Simulation summary

trigonal Al₃AsSb₂ (space group P3m1) | DFT (r2SCAN) | cell volume: 163.6 Å³ | number of atoms in the cell: 6